CsScHgBr₆ [P312] (at a pressure of 1 GPa) was studied in evGW0@r2SCAN, where its computed bandgap equals 4.50 eV.

Bi₂CoRhO₆ [P2₁/c] was studied in r2SCAN+U, where its magnitude of the Co spin magnetic moment with spin-orbit coupling equals 2.55 Bohr magnetons, its magnitude of the Rh spin magnetic moment with spin-orbit coupling equals 0.28 Bohr magnetons and its net spin moment with SOC equals 2.04 μB per formula unit.